When MgTe [P4/m] is calculated with r2SCAN+rVV10, the E_hull is 120 meV/atom, the crystal binding energy relative to isolated atoms is 3.07 eV atom⁻¹, the theoretical density is 2.94 g/cm^3 and the formation energy with SOC is -0.900 eV atom⁻¹. As measured, MgTe (phase not stated) has a cohesive energy of 2.96 eV per atom (heats of formation). As measured, MgTe (wurtzite (B4), P63mc) has a formation enthalpy of -208 kJ/mol, or -1.08 eV/atom (298 K). As measured, MgTe (wurtzite, P63mc) has a density of 3.85 g/cm³. We ran r2SCAN+U on Li2CrO2F [P-3m1] and found that its E_hull is 2 meV/atom and its theoretical density is 3.80 g/cm^3. When Br6 Ca1 Li1 Y1 [P-31c] is calculated with r2SCAN+rVV10, the E_hull is 9 meV/atom, the crystal binding energy relative to isolated atoms is 3.99 eV atom⁻¹ and the theoretical density is 3.85 g/cm^3. We ran r²SCAN on Ge1 K1 N1 O1 [Pca2_1] and found that its E_hull is 0.0 meV/atom, its crystal binding energy relative to isolated atoms is 4.26 eV atom⁻¹ and its theoretical density is 3.88 g/cm^3. When B1 Ca3 I3 N2 [R32] is calculated with r2SCAN+rVV10, the E_hull is 0.0 meV/atom, the crystal binding energy relative to isolated atoms is 4.64 eV atom⁻¹, the theoretical density is 3.65 g/cm^3 and the formation energy with SOC is -1.637 eV atom⁻¹. We ran r2SCAN+U+rVV10 on NaTl2MnCl6 [I4/m] and found that its E_hull is 49 meV/atom, its theoretical density is 4.62 g/cm^3 and its formation energy with SOC is -1.366 eV atom⁻¹. When Ac1 Cl1 Se1 [Pnma] is calculated with r2SCAN+rVV10, the E_hull is 0.0 meV/atom, the crystal binding energy relative to isolated atoms is 5.31 eV atom⁻¹, the theoretical density is 6.92 g/cm^3 and the formation energy with SOC is -2.686 eV atom⁻¹. When Na1 O11 P3 U1 [P2_1/c] is calculated with r²SCAN, the E_hull is 0.0 meV/atom, the crystal binding energy relative to isolated atoms is 5.60 eV atom⁻¹, the theoretical density is 3.92 g/cm^3 and the formation energy with SOC is -2.604 eV atom⁻¹. We ran r²SCAN on Ce6Am4O19 [Cm] (remark: Two compounds that might be among its lowest competing phases, Ce5Am3O12 (structure by analogy, space group I2_12_12_1, with 40 atoms in its primitive cell) and Ce5Am11O24 (structure by analogy, space group P1, with 40 atoms in its primitive cell), went uncalculated, so the energy above the hull may be too low) and found that its E_hull is 14 meV/atom. When Br2 Eu1 [P-3m1] is calculated with r2SCAN+rVV10, the E_hull is 64 meV/atom, the crystal binding energy relative to isolated atoms is 4.05 eV atom⁻¹ and the theoretical density is 4.89 g/cm^3. In the lab, Br2 Eu1 (P4/n) shows a density of 5.44 g/cm³. When KIn4Br5 [I4/m] is calculated with r2SCAN+rVV10, the E_hull is 61 meV/atom, the crystal binding energy relative to isolated atoms is 2.82 eV atom⁻¹ and the theoretical density is 4.24 g/cm^3. When Br2 F6 Np1 Tl3 [P-3m1] is calculated with r²SCAN, the E_hull is 68 meV/atom, the crystal binding energy relative to isolated atoms is 4.01 eV atom⁻¹, the theoretical density is 6.62 g/cm^3 and the formation energy with SOC is -2.427 eV atom⁻¹. We ran r²SCAN on MgAgAs-type LuNiSb and found that its E_hull is 0.0 meV/atom, its crystal binding energy relative to isolated atoms is 4.80 eV atom⁻¹, its theoretical density is 9.79 g/cm^3 and its formation energy with SOC is -0.956 eV atom⁻¹. We ran r2SCAN+rVV10 on Ag1 Cu1 Ga1 In1 Se4 [I-4] and found that its E_hull is 4 meV/atom, its crystal binding energy relative to isolated atoms is 3.50 eV atom⁻¹ and its theoretical density is 5.73 g/cm^3. When C6H16O4SSn [P-1] is calculated with r2SCAN+rVV10, the E_hull is 148 meV/atom, the crystal binding energy relative to isolated atoms is 4.07 eV atom⁻¹, the theoretical density is 1.94 g/cm^3 and the formation energy with SOC is -0.442 eV atom⁻¹. We ran r2SCAN+rVV10 on Br6 Cs2 S1 [Fm-3m] and found that its E_hull is 0.0 meV/atom, its crystal binding energy relative to isolated atoms is 2.49 eV atom⁻¹ and its theoretical density is 4.36 g/cm^3.